DFT results

formula  space group  functional  net magnetic moment [μB per atom]
Au2GeSe2S  Cmc21  r2SCAN+rVV10  0.0
RuHfSr2O6  I4/m  r2SCAN meta-GGA  0.2
SnAg2TlBr8  P-1  r2SCAN+rVV10  0.0
Sc5Y2  C2/m  r2SCAN meta-GGA  0.0
layered CoLiO2  R-3m  r2SCAN+U  0.0
PbMn3Ge2  P6/mmm  HSE03  1.5
Heusler AlTiNi2  -  r2SCAN meta-GGA  0.0
RbMn5Se8  C2/m  r2SCAN meta-GGA  1.4